| Formula | Symmetry | Functional | Result | lab value |
|---|---|---|---|---|
| C19H9F6O3P | R-3c | r²SCAN+rVV10 shifted to the HSE06 gap | long-wavelength refractive index 1.88; high-frequency relative permittivity 3.55; index of refraction at 589 nm 2.04; birefringence Δn at long wavelengths 0.592; optical birefringence at 589 nm 0.786; threshold energy for direct absorption of 1 per micrometer 2.57 eV | - |
| bismuth iron chromium oxide BiFeCr₂O₈ | C2/m | r²SCAN+U shifted to the HSE06 gap | long-wavelength refractive index 2.69; high-frequency relative permittivity 7.24; index of refraction at 589 nm 2.98; birefringence Δn at long wavelengths 0.668; optical birefringence at 589 nm 0.750; threshold energy for direct absorption of 1 per micrometer 1.73 eV | - |
| cesium chromium telluride CsCrTe₂ | R3m | r²SCAN+rVV10 shifted to the HSE06 gap | long-wavelength refractive index 2.96; high-frequency relative permittivity 8.76; index of refraction at 589 nm 3.32; birefringence Δn at long wavelengths 0.311; optical birefringence at 589 nm 0.189; threshold energy for direct absorption of 1 per micrometer 1.69 eV | - |
| C₁₇H₁₄O₃ | Cmc2₁ | r²SCAN+rVV10 shifted to the HSE06 gap | long-wavelength refractive index 1.84; high-frequency relative permittivity 3.39; index of refraction at 589 nm 1.91; birefringence Δn at long wavelengths 0.430; optical birefringence at 589 nm 0.526; Abbe number V_d 15 | - |
| Pb₂LaSbO₆ | R3̄ | r²SCAN shifted to the HSE06 gap | long-wavelength refractive index 2.21; high-frequency relative permittivity 4.89; index of refraction at 589 nm 2.29; birefringence Δn at long wavelengths 0.014; optical birefringence at 589 nm 0.017; Abbe number V_d 22 | - |
| strontium iridium vanadium oxide SrIrVO₆ | C2 | r²SCAN shifted to the HSE06 gap | long-wavelength refractive index 2.45; high-frequency relative permittivity 6.01; index of refraction at 589 nm 2.73; birefringence Δn at long wavelengths 0.488; optical birefringence at 589 nm 0.754; threshold energy for direct absorption of 1 per micrometer 1.89 eV | - |
| rubidium potassium plutonium fluoride Rb₂KPuF₆ | P2₁/c | r²SCAN shifted to the HSE06 gap | long-wavelength refractive index 1.44; high-frequency relative permittivity 2.07; index of refraction at 589 nm 1.45; birefringence Δn at long wavelengths 0.011; optical birefringence at 589 nm 0.012; Abbe number V_d 75 | - |
| AgBi₂S₃F | P2₁/m | r²SCAN shifted to the HSE06 gap + SOC | long-wavelength refractive index 3.31; high-frequency relative permittivity 10.9; index of refraction at 589 nm 4.32; birefringence Δn at long wavelengths 0.573; optical birefringence at 589 nm 1.404; threshold energy for direct absorption of 1 per micrometer 1.68 eV | - |
| Cu[B(OH)4]Cl | P4/n | r²SCAN shifted to the HSE06 gap | long-wavelength refractive index 1.64; high-frequency relative permittivity 2.69; index of refraction at 589 nm 1.66; birefringence Δn at long wavelengths 0.080; optical birefringence at 589 nm 0.094; Abbe number V_d 42 | refractive index 1.692 (bandylite, at 589 nm, single listed value) |
| Cs2CaRuH6 | P-3m1 | r²SCAN shifted to the HSE06 gap | long-wavelength refractive index 1.82; high-frequency relative permittivity 3.31; index of refraction at 589 nm 1.89; birefringence Δn at long wavelengths 0.113; optical birefringence at 589 nm 0.137; threshold energy for direct absorption of 1 per micrometer 3.10 eV | - |
| Sr2CaPbSe4 | P2/m | r²SCAN+rVV10 shifted to the HSE06 gap | long-wavelength refractive index 2.48; high-frequency relative permittivity 6.17; index of refraction at 589 nm 2.67; birefringence Δn at long wavelengths 0.030; optical birefringence at 589 nm 0.048; Abbe number V_d 10 | - |
| Rb2AuNpO6 | I4/mmm | r²SCAN shifted to the HSE06 gap | long-wavelength refractive index 2.30; high-frequency relative permittivity 5.28; index of refraction at 589 nm 2.52; birefringence Δn at long wavelengths 0.502; optical birefringence at 589 nm 0.741; threshold energy for direct absorption of 1 per micrometer 3.01 eV | - |